When tetragonal intermetallic Sc4AuGa3 in P4/mmm, No. 123 is calculated with r2SCAN, the nearest-neighbour Sc–Ga distance is 2.89 Å and the nearest-neighbour Sc–Au distance is 2.92 Å. We ran r2SCAN on orthorhombic intermetallic Ca2Rh2Al in Immm, No. 71 and found that its nearest-neighbour Rh–Al distance is 2.47 Å and its nearest-neighbour Ca–Rh distance is 3.01 Å. We ran r2SCAN on rhombohedral SrCaNBr in R3m, No. 160 and found that its nearest-neighbour Ca–N distance is 2.50 Å, its nearest-neighbour Sr–N distance is 2.59 Å and its nearest-neighbour Ca–Br distance is 3.10 Å. We ran r2SCAN on Ag3AuZn2 in C2/m and found that its nearest-neighbour spacing d(Zn–Zn) is 2.49 Å, its nearest-neighbour Au–Zn distance is 2.64 Å, its nearest-neighbour Ag–Zn distance is 2.70 Å and its nearest-neighbour spacing d(Ag–Ag) is 2.78 Å. When trigonal thallium silver bismuth bromide (TlAgBiBr6) in P-31c, No. 163 is calculated with r2SCAN+rVV10, the nearest-neighbour Ag–Br distance is 2.79 Å, the nearest-neighbour Bi–Br distance is 2.87 Å and the nearest-neighbour Tl–Br distance is 3.03 Å. When monoclinic thallium gold plutonium selenide (Tl2Au2PuSe4) in C2/m, No. 12 is calculated with r2SCAN+rVV10, the nearest-neighbour Au–Se distance is 2.56 Å, the nearest-neighbour Pu–Se distance is 2.85 Å and the nearest-neighbour Tl–Se distance is 3.22 Å. When Hf2CoIr in P4/mmm is calculated with r2SCAN, the nearest-neighbour Hf–Co distance is 2.80 Å and the nearest-neighbour Hf–Ir distance is 2.80 Å. When trigonal VCrGeC in P-3m1, No. 164 is calculated with r2SCAN, the nearest-neighbour Cr–C distance is 2.02 Å, the nearest-neighbour V–C distance is 2.03 Å and the nearest-neighbour V–Ge distance is 2.63 Å. When CaCuScSeS2 in Cmcm is calculated with r2SCAN, the nearest-neighbour Cu–S distance is 2.27 Å, the nearest-neighbour Cu–Se distance is 2.42 Å, the nearest-neighbour Sc–S distance is 2.61 Å and the nearest-neighbour Ca–S distance is 2.93 Å. We ran r2SCAN+U on Ba3TiMo2O9 in C2 and found that its nearest-neighbour Ti–O distance is 1.92 Å, its nearest-neighbour Mo–O distance is 2.00 Å and its nearest-neighbour Ba–O distance is 2.84 Å. When LaMg14Ni in Amm2 is calculated with r2SCAN, the nearest-neighbour Mg–Ni distance is 2.71 Å, the nearest-neighbour spacing d(Mg–Mg) is 2.89 Å and the nearest-neighbour La–Ni distance is 3.10 Å. We ran r2SCAN on Sr2NiIn2Sn4 in I4/mmm and found that its nearest-neighbour Ni–Sn distance is 2.62 Å, its nearest-neighbour Ni–In distance is 2.64 Å and its nearest-neighbour Sr–Sn distance is 3.45 Å. We ran r2SCAN+rVV10 on monoclinic TlHgIBr2 in P2_1/m, No. 11 and found that its nearest-neighbour Hg–Br distance is 2.57 Å, its nearest-neighbour Hg–I distance is 2.69 Å and its nearest-neighbour Tl–Br distance is 3.23 Å. When tetragonal bismuth iron oxide (BiFeO4) in I4_1md, No. 109 is calculated with r2SCAN, the nearest-neighbour Fe–O distance is 1.99 Å and the nearest-neighbour Bi–O distance is 2.10 Å. When triclinic C10H20N2O3 in P1, No. 1 is calculated with r2SCAN+rVV10, the nearest-neighbour H–N distance is 1.02 Å, the nearest-neighbour C–H distance is 1.09 Å and the nearest-neighbour C–O distance is 1.23 Å. We ran r2SCAN+U on tetragonal iron osmium oxide (FeOsO4) in I4_1md, No. 109 and found that its nearest-neighbour Os–O distance is 1.93 Å and its nearest-neighbour Fe–O distance is 1.96 Å. We ran r2SCAN on rhombohedral KZn4Sb3O12 in R3, No. 146 and found that its nearest-neighbour Sb–O distance is 1.94 Å, its nearest-neighbour Zn–O distance is 1.94 Å and its nearest-neighbour K–O distance is 2.71 Å. We ran r2SCAN+U on layered Li2MnO3 in C2/m, No. 12 and found that its nearest-neighbour Mn–O distance is 1.90 Å and its nearest-neighbour Li–O distance is 2.00 Å. When orthorhombic intermetallic Sr3Pt3Al in Cmcm, No. 63 is calculated with r2SCAN, the nearest-neighbour Pt–Al distance is 2.55 Å, the nearest-neighbour spacing d(Pt–Pt) is 2.78 Å and the nearest-neighbour Sr–Pt distance is 3.02 Å. When orthorhombic protactinium technetium hydride (PaTcH5) in Immm, No. 71 is calculated with r2SCAN, the nearest-neighbour Tc–H distance is 1.73 Å and the nearest-neighbour Pa–H distance is 2.31 Å. We ran r2SCAN on CuAu3Ga in P-1 and found that its nearest-neighbour Cu–Ga distance is 2.58 Å, its nearest-neighbour Au–Ga distance is 2.67 Å and its nearest-neighbour Cu–Au distance is 2.68 Å. When orthorhombic intermetallic Rb2LiInBi2 in Ibam, No. 72 is calculated with r2SCAN+rVV10, the nearest-neighbour In–Bi distance is 2.99 Å, the nearest-neighbour Li–Bi distance is 3.04 Å and the nearest-neighbour Rb–Bi distance is 3.72 Å. We ran r2SCAN on rhombohedral intermetallic Yb2Au3Sn2 in R-3m, No. 166 and found that its nearest-neighbour Au–Sn distance is 2.78 Å and its nearest-neighbour Yb–Au distance is 2.98 Å. We ran r2SCAN+rVV10 on Rb2PbHfTe4 in P2/m and found that its nearest-neighbour Hf–Te distance is 2.89 Å, its nearest-neighbour Pb–Te distance is 3.20 Å and its nearest-neighbour Rb–Te distance is 3.51 Å. We ran r2SCAN on orthorhombic magnesium iridium phosphide (Mg3Ir2P2) in Cmcm, No. 63 and found that its nearest-neighbour Ir–P distance is 2.28 Å, its nearest-neighbour Mg–Ir distance is 2.72 Å and its nearest-neighbour Mg–P distance is 2.73 Å. When rhombohedral intermetallic Ca4Mg3In in R-3m, No. 166 is calculated with r2SCAN, the nearest-neighbour Ca–In distance is 3.33 Å and the nearest-neighbour Ca–Mg distance is 3.34 Å. We ran r2SCAN on Ti2MoPt in Fm-3m and found that its nearest-neighbour Ti–Mo distance is 2.71 Å and its nearest-neighbour Ti–Pt distance is 2.71 Å. When rhombohedral Ra2La2MnW2O12 in R-3m, No. 166 is calculated with r2SCAN+U, the nearest-neighbour W–O distance is 1.85 Å, the nearest-neighbour Mn–O distance is 2.10 Å, the nearest-neighbour La–O distance is 2.59 Å and the nearest-neighbour Ra–O distance is 2.90 Å. When rhombohedral sodium cerium holmium sulfide (Na4Ce3HoS8) in R-3m, No. 166 is calculated with r2SCAN, the nearest-neighbour Ho–S distance is 2.77 Å, the nearest-neighbour Ce–S distance is 2.85 Å and the nearest-neighbour Na–S distance is 2.94 Å. We ran r2SCAN+rVV10 on tetragonal barium ruthenium rhodium silicide (Ba2RuRhSi2) in P-4m2, No. 115 and found that its nearest-neighbour Rh–Si distance is 2.37 Å, its nearest-neighbour Ru–Si distance is 2.37 Å and its nearest-neighbour Ba–Si distance is 3.40 Å. When rhombohedral ordered Ta1.5Nb1.5Sn in R32, No. 155 is calculated with r2SCAN, the nearest-neighbour Ta–Nb distance is 2.65 Å and the nearest-neighbour Nb–Sn distance is 2.96 Å. When tetragonal intermetallic MoRh6Zn in P4/mmm, No. 123 is calculated with r2SCAN, the nearest-neighbour Mo–Rh distance is 2.67 Å, the nearest-neighbour spacing d(Rh–Rh) is 2.67 Å and the nearest-neighbour Rh–Zn distance is 2.70 Å.